DFT results

Cu2CdGeSeS3 (space group Cm) by strained cells' stresses (r2SCAN) => longitudinal modulus, as AMSET was given it 112 GPa
rhombohedral Th2Y3 (space group #166) by r2SCAN, from the optical spectrum => plasma energy of the free electrons 3.75 eV
K2Te(110)/Rb2SnCl6(110) heterostructure by r2SCAN+rVV10 with HSE06 band edges => valence offset (film less substrate) 2.99 eV, conduction offset (film less substrate) 2.00 eV
rhombohedral CaLaNS (space group #160) by DFT-LDA => volume 20 Å³/atom
monoclinic Dy2O3, V_{O}, Wyck. 4i, x/a = 0.03, y/b = 0, z/c = 0.66 by DD-RSH-CAM (remark: 4f levels left out) => transition level above valence band (-1/-2) 6.21 eV, transition level below conduction band (-1/-2) 0.62 eV
tetragonal Ti3Zn5 (space group #139) by r2SCAN meta-GGA => permittivity at 633 nm (ε1) 0.39, permittivity at 633 nm (ε2) 22
Sr2GaNbO6 (space group I4/m), (001) surface, ending in Sr2O2 over GaNbO4, from the bulk band edges by r2SCAN meta-GGA => surface ionization energy 4.3 eV
tetragonal Ag2MgSiTe4 (space group #121), V_{Te} by r2SCAN+rVV10 with HSE06 band edges (remark: further charges may be stable) => unpaired electrons (charge +2) 0.00, unpaired electrons (charge +1) 1, unpaired electrons (charge 0) 0.00